compound & system & theory & remark & result \\
\hline
P4/mmm FePt(001) on P42/mnm MgH2(110), fit 3 & - & r2SCAN+rVV10 with HSE06 band edges & this method failed a lab check: a barrier's change between two metals on one substrate & electron injection barrier 2.27 eV; hole injection barrier 2.61 eV \\
Al_Ga substitutional defect at the interface between Pt(311) and GaN(10-10) & 2.02×10¹⁴ per cm² & HSE06 & an idealized interface; the same calculation in r2SCAN failed its lab check on Si and Ge & electron Schottky barrier height 1.96 eV; SBH for holes 1.23 eV \\
C in place of Si at the interface of HfSi2(010) on Si(001) & 1.69×10¹⁴ per cm² & r2SCAN & another sort of site lies lower; a lone dopant may differ; an idealized interface; this method failed its lab check & electron Schottky barrier height 0.27 eV; SBH for holes 0.51 eV \\
TiW(100) [Fd-3m] [bcc (100)] contact to HfSiO$_{4}$(110) [I4$_{1}$/amd], fit 2 & - & r2SCAN+rVV10 with HSE06 band edges & this method failed a lab check: a barrier's change between two metals on one substrate & electron injection barrier 1.92 eV; hole injection barrier 5.37 eV \\
I41/amd Mo2N(100) on P63mc ZnS(10-10) [4H polytype] & - & r2SCAN+rVV10 with HSE06 band edges & this method failed a lab check: a barrier's change between two metals on one substrate & electron injection barrier 1.72 eV; hole injection barrier 1.73 eV \\
Pd$_{3}$S(110) [Cmcm] contact to PrScO$_{3}$(100) [Pnma] & - & r2SCAN+rVV10 with HSE06 band edges & this method failed a lab check: a barrier's change between two metals on one substrate; 4f levels left out & electron injection barrier 3.33 eV; hole injection barrier 2.73 eV \\
a-Lu$_{2}$Si$_{2}$O$_{7}$/4H-SiC interface & - & r2SCAN with hybrid band edges & a learned potential made the glass; this method failed a lab check: barrier for electrons & electron injection barrier 1.589 eV \\
CoSi(100) [P2$_{1}$3] contact to Zn$_{2}$SnO$_{4}$(001) [Imma] [spinel (100)] & - & r2SCAN+rVV10 with HSE06 band edges & this method failed a lab check: a barrier's change between two metals on one substrate & electron injection barrier 0.00854 eV; hole injection barrier 2.81 eV \\
Pd$_{3}$Te$_{2}$(010) [Cmcm] contact to MgI$_{2}$(01-11) [P-3m1] & - & r2SCAN+rVV10 with HSE06 band edges & this method failed a lab check: a barrier's change between two metals on one substrate & electron injection barrier 2.17 eV; hole injection barrier 1.97 eV \\
Ta5B6 on ZnO(10-10) & - & r2SCAN with HSE06 band edges & this method failed its lab check & electron injection barrier 0.02 eV; hole injection barrier 2.48 eV \\
ScGe$_{2}$(021) [Cmcm] contact to ThSe$_{2}$(001) [Pnma] & - & r2SCAN+rVV10 with HSE06 band edges & this method failed a lab check: a barrier's change between two metals on one substrate & electron injection barrier 0.32 eV; hole injection barrier 0.73 eV \\
Re(0001) on top of layered boron nitride-structured BN(0001) & - & r2SCAN+rVV10 with HSE06 band edges & - & electron injection barrier 2.76 eV \\
Nb$_{3}$Te(110) [Pm-3n] contact to InAs(110) [F-43m] & - & r2SCAN+rVV10 with HSE06 band edges & this method failed a lab check: a barrier's change between two metals on one substrate & electron injection barrier -0.119 eV; hole injection barrier 0.409 eV \\
a-Si$_{0.6}$Dy$_{0.4}$O$_{1.54}$N$_{0.17}$/GaN interface & - & r2SCAN with hybrid band edges & a learned potential made the glass; this method failed a lab check: barrier for electrons; 4f levels left out & electron injection barrier 2.961 eV \\
Tl on InAlP$_{2}$(001) & - & r2SCAN with HSE06 band edges & this method failed a lab check: a barrier's change between two contacts on one III–V crystal; this method failed a lab check: a barrier's change between two nitrides or other such compounds on Si or Ge & electron injection barrier 1.40 eV; hole injection barrier 0.83 eV \\
TiAl$_{3}$ on O-terminated diamond(100) & - & r2SCAN with HSE06 band edges & this method failed its lab check & electron injection barrier 2.81 eV; hole injection barrier 2.49 eV \\
Nb$_{3}$Te$_{4}$(10-10) [P6$_{3}$/m] contact to InGa$_{3}$N$_{4}$(010) [Cm] [wurtzite (11-20)] & - & r2SCAN+rVV10 with HSE06 band edges & this method failed a lab check: a barrier's change between two metals on one substrate & electron injection barrier 0.452 eV; hole injection barrier 1.74 eV \\
Ti$_{5}$Si$_{3}$(10-10) [P6$_{3}$/mcm] contact to Mg$_{3}$P$_{2}$O$_{8}$(011) [P2$_{1}$/c] & - & r2SCAN+rVV10 with HSE06 band edges & this method failed a lab check: a barrier's change between two metals on one substrate & electron injection barrier 1.82 eV; hole injection barrier 5.42 eV \\
Fd-3m LaNi2(110) on Fm-3m HfO2(110) & - & r2SCAN+rVV10 with HSE06 band edges & this method failed a lab check: a barrier's change between two metals on one substrate & electron injection barrier 1.52 eV; hole injection barrier 3.92 eV \\
Fe(111) [Im-3m] contact to HfO$_{2}$(101) [P4$_{2}$/nmc], fit 2 & - & r2SCAN+rVV10 with HSE06 band edges & this method failed a lab check: a barrier's change between two metals on one substrate & electron injection barrier 1.19 eV; hole injection barrier 5.12 eV \\
Ta(110) [Im-3m] contact to SrHfO$_{3}$(001) [Pnma] & - & r2SCAN+rVV10 with HSE06 band edges & this method failed a lab check: a barrier's change between two metals on one substrate & electron injection barrier 1.38 eV; hole injection barrier 4.37 eV \\
Au2Pb on AlN(000-1) & - & r2SCAN with HSE06 band edges & this method failed its lab check & electron injection barrier 3.54 eV; hole injection barrier 2.07 eV \\
LaGa$_{2}$(10-12) [P6/mmm] contact to CoCr$_{2}$O$_{4}$(100) [Fd-3m] & - & r2SCAN+rVV10 with HSE06 band edges & this method failed a lab check: a barrier's change between two metals on one substrate & electron injection barrier 1.60 eV; hole injection barrier 2.26 eV \\
Tl on CdSe(000-1) & - & r2SCAN with HSE06 band edges & this method failed a lab check: a barrier's change between two contacts on one III–V crystal; this method failed a lab check: a barrier's change between two nitrides or other such compounds on Si or Ge & electron injection barrier 0.03 eV; hole injection barrier 1.38 eV \\
ScNi$_{2}$ on BAs(110) & - & r2SCAN with HSE06 band edges & this method failed its lab check & electron injection barrier 1.27 eV; hole injection barrier 0.49 eV \\
ZrB$_{12}$ on AlGaN$_{2}$(000-1) & - & r2SCAN with HSE06 band edges & this method failed its lab check & electron injection barrier 0.74 eV; hole injection barrier 3.44 eV \\
Mo$_{3}$Si on Si(100), with interfacial H & - & r2SCAN with HSE06 band edges & this method failed its lab check & electron injection barrier 0.58 eV; hole injection barrier 0.53 eV \\
Th(100) [Fm-3m] contact to BN(0001) [P6$_{3}$/mmc] & - & r2SCAN+rVV10 with HSE06 band edges & this method failed a lab check: a barrier's change between two metals on one substrate & electron injection barrier 1.26 eV; hole injection barrier 4.26 eV \\
V$_{2}$AlC on AlN(000-1) & - & r2SCAN with HSE06 band edges & this method failed its lab check & electron injection barrier 1.78 eV; hole injection barrier 3.83 eV \\
ScCo on BAs(001) & - & r2SCAN with HSE06 band edges & this method failed its lab check & electron injection barrier 1.04 eV; hole injection barrier 0.72 eV \\
NbNi3 on CdTe(110) & - & r2SCAN with HSE06 band edges & this method failed its lab check & electron injection barrier -0.05 eV; hole injection barrier 1.29 eV \\
Co(0001) [P6$_{3}$/mmc] contact to CaF$_{2}$(111) [Fm-3m] & - & r2SCAN+rVV10 with HSE06 band edges & this method failed a lab check: a barrier's change between two metals on one substrate & electron injection barrier 3.64 eV; hole injection barrier 5.85 eV \\